Computed values

TaCrN2 in P4/mmm by DFT-LDA (remark: another spin order may be lower) -> total spin moment 2.15 μB/formula unit
tetragonal Sr3ZnTa2O9 in P4/mmm, no. 123 by r2SCAN meta-GGA -> total magnetic moment 0.00 μB per formula unit
trigonal YScSeS in P3m1, no. 156 by GGA-PBE -> magnetic moment 0.00 μB/formula unit
Pt5CoCu4Bi2 in Cm by DFT-LDA (remark: another spin order may be lower) -> total magnetic moment 1.87 μB/formula unit
MnTi3O6 in I41/amd by r2SCAN meta-GGA (remark: the magnetic order is undecided) -> M_tot per f.u. 0.00 Bohr magnetons
rhombohedral LaCrH6 in R-3m, no. 166 by r2SCANh -> total spin moment per formula unit 0.00 μB
monoclinic AuVO4 in P2_1/m, no. 11 by r2SCAN+rVV10 -> total spin moment 0.00 μB per formula unit
monoclinic In2Al3SbAs4 in C2, no. 5 by r2SCAN+rVV10 -> magnetic moment per formula unit 0.00 μB
PuCo2 in Fd-3m by PBEsol+SOC (remark: doubtful: the run may have ended in a false, metastable or unconverged electronic or spin state) -> magnetic moment 0.00 μB per formula unit
GeSi4S6 in F-43m by r2SCAN meta-GGA -> magnetic moment 0.00 μB per formula unit
AgBi2Te4 in R-3m by r2SCAN+rVV10 -> total spin moment 0.00 μB/formula unit
TlTeF5 in Pnma by r2SCAN+rVV10 -> M_tot per f.u. 0.00 Bohr magnetons
orthorhombic LiMg3AlTe5 in C222, no. 21 by r2SCAN meta-GGA -> magnetic moment 0.00 μB/formula unit
Ca7Cd4Sb4Te5 in R-3m by r2SCAN+rVV10 -> total magnetic moment 0.00 μB/formula unit
Li2CuHgF8 in C2/m by r2SCAN meta-GGA -> magnetic moment 0.00 μB per formula unit
tetragonal YMn2Sn2 in I4/mmm, no. 139 by GGA-PBEsol (remark: not the ground state) -> magnetic moment per formula unit 4.59 μB